According to r²SCAN, Ruddlesden-Popper Sr2TiO4 (I4/mmm) has a bulk modulus of 139 GPa.

According to r²SCAN, BaCuAl2 (R3m) has a bulk modulus of 49 GPa.

According to r²SCAN, chalcopyrite CdGeP2 (I-42d) has a bulk modulus of 74 GPa.

At the PBEsol level, LaCo2Zn2 (I4/mmm, No. 139) shows a bulk modulus of 108 GPa.

At the r²SCAN level, Sm2Ru5Ga9 (I4/mmm, No. 139) shows a bulk modulus of 149 GPa.

At the r²SCAN level, CaRuIrAs2 (I-4m2, No. 119) shows a bulk modulus of 85 GPa.

According to r²SCAN+rVV10, Sr2NiGa (R3m) has a bulk modulus of 26 GPa.

At the r²SCAN+rVV10 level, C11H13CuN5O4 (P-1, No. 2) shows a bulk modulus of 20 GPa.

At the r²SCAN level, CaY3Pt8 (P3m1) shows a bulk modulus of 168 GPa.

At the r²SCAN+rVV10 level, TlCuSe (P4/nmm, No. 129) shows a bulk modulus of 36 GPa.

At the r²SCAN level, La2ScGaO6 (P21/c) shows a bulk modulus of 174 GPa.

According to r²SCAN, Ca2Sn3O8 (R-3m, No. 166) has a bulk modulus of 121 GPa.

According to r²SCAN, SrMgPd5P2 (P4/mmm, No. 123) has a bulk modulus of 127 GPa.

According to r²SCAN, ScTiPt2Cu2Al2 (P-4m2, No. 115) has a bulk modulus of 159 GPa.

According to r²SCAN+U, FeGa2F9 (P-3m1) has a bulk modulus of 123 GPa.

According to r²SCAN, Mg4Ag2Au3 (C2/m, No. 12) has a bulk modulus of 87 GPa.